Computed values

AuCN [P6mm] by r²SCAN+rVV10 => volume of the conventional unit cell 48.57 Å³, number of atoms in the cell 3, volume per atom 16.19 Å³
GaIn4N2As3 [R3m] by PET-MAD-S 1.6 (machine-learned potential) => unit cell volume (hexagonal axes) 651.4 Å³, number of atoms in the cell 30
PbHgK [P63/mmc] by r²SCAN => volume of the conventional unit cell (Z = 2) 188.0 Å³
CuGe2Sb2As [Cm] by SOGGA => unit cell volume (Z = 2) 300.5 Å³
Ba2Cu2ZnO2Te2 [Cmce] by HSEsol => unit-cell volume (36 atoms) 729.7 Å³, volume per atom 20.27 Å³
Ni2STe [R3m] by PBE+D3(BJ) => unit cell volume (hexagonal axes) 198.9 Å³, number of formula units Z 3
ZrSeTe [P1] by rev-vdW-DF2 => volume of the unit cell (12 atoms) 332.6 Å³, volume per atom 27.72 Å³
InIrFeHf [F-43m] by HISS => unit cell volume 253.8 Å³, number of formula units Z 4
GaAl3As4 [I-42m] by DFT-LDA => cell volume V (16 atoms) 356.8 Å³
Ta2Cu3Ni3 [P-6m2] by MACE-MPA-0 (machine-learned potential) => volume of the conventional unit cell 102.9 Å³, number of atoms in the cell 8
Al2In3P3Sb2 [Imm2] by GGA-PBEsol => unit cell volume 532.5 Å³, number of atoms in the cell 20
Sn2TiS6 [C2/m] by PET-OMat-S+D3(BJ) (machine-learned potential) => unit-cell volume (18 atoms) 383.1 Å³